Compound, Symmetry, System, Functional, Remark, Surface energy [J/m2]
BeSiAsP, I212121, (110) slab, r2SCAN, -, 1.09
Cr3Si-type Ti3Pt, -, (221) slab, r2SCAN, -, 2.32
M-yttrium tantalate, C2/c, "(110) slab, YO-terminated, with O beneath", r2SCAN, -, 1.24
NaInGeSe4, I-4, (101) slab, r²SCAN+rVV10, -, 0.47
titanium orthosilicate (TiSiO4), F-43m, (100) slab, r2SCAN, -, 0.48
Ti10OsSb5, I422, (310) slab, r2SCAN, -, 1.52
Tm2CdGe2, P4/mbm, (310) slab, r2SCAN, -, 1.16
Mg3GaN, Pm-3m, (100) slab, r2SCAN, -, 0.86
Zn11Sn3Ge4Sb2Te10, I-4m2, (103) slab, r²SCAN+rVV10, -, 0.62
Ni5Ge, C2/m, "(100) slab, terminated by half a layer of NiGe, with 2 Ni beneath", r2SCAN, -, 2.14
GaTaO4, C2/m, "(100) surface, ending in O over Ga, O and O", r2SCAN, -, 0.80
Ba2Ca2Zn3As3F5, P4/nmm, (107) slab, r2SCAN, -, 0.50
LuNiGa, Pnma, "(101) surface, no spin", r2SCAN, -, 1.34
PbSnSTe, P21/m, "(010) slab, 8.6 Å film", r2SCAN, -, 0.16
VPd6Al, Fm-3m, (111) slab, r2SCAN, -, 1.59
hexagonal antiperovskite Ba3BiN, -, "(10-10) slab, Bi-terminated, with Ba beneath", r²SCAN+rVV10, -, 0.56
La2BN3, P21/c, (101) slab, r2SCAN, perhaps lowered by a distortion, 0.79
Hf5Ru4Co, P4/mmm, "(110) slab, 6.8 Å film", HSE06, doubtful: it includes the strain energy of another functional's geometry, 2.50
NiPt2, Pnma, (012) slab, r2SCAN, -, 1.87
tetragonal NbRu, -, "(100) slab, terminated by half a layer of Ru, with Nb beneath", r2SCAN, -, 2.50
Mo8Ga41, R-3, (01-12) slab, r2SCAN, perhaps lowered by a distortion, 1.06
LaAg4Si2, Cmmm, (010) surface, r2SCAN, -, 1.10
Pt3Si, Pnma, (031) surface, r2SCAN, -, 1.62
La5Ga2, C2/c, "(001) slab, 8.7 Å film", PET-OMAD-S (machine-learned potential), "doubtful: the cells may differ in a second way, such as a distortion that only some of them made, so their differences needn't come from the stated change", 0.73